Al2NP in R3m, #160; PBE+D3; unit cell volume (hexagonal axes) 182.5 Å³; number of atoms in the cell 12
Be3Al2Si6O18 beryl; optB88-vdW; unit cell volume 690.8 Å³; number of atoms in the cell 58
Pb15Nb2Se3 in P-6m2, #187; r2SCAN meta-GGA; unit cell volume 570.2 Å³; number of formula units Z 1; volume per atom 28.51 Å³
LiNa3 in Fm-3m, #225; DFT (PBEsol); unit cell volume 517.0 Å³; number of formula units Z 4
C6H6I2N2O in P-1, #2; HSE06+D3; unit cell volume 467.3 Å³; number of atoms in the cell 34; volume per atom 13.74 Å³
CO2 in P42/mnm; r2SCAN+rVV10 (remark: doubtful); unit cell volume (Z = 2) 80.96 Å³
ZrAg3KTe4 in P-43m, #215; r2SCAN+rVV10; unit cell volume (9 atoms) 314.4 Å³
Zn5S4Se in R3m, #160; Stillinger-Weber (force field); unit cell volume (hexagonal axes) 613.0 Å³; number of formula units Z 3